lithium copper nickel fluoride (LiCuNiF6) (space group R3, no. 146) by r2SCAN+U -> cell volume V (hexagonal axes, Z = 3) 290.5 Å³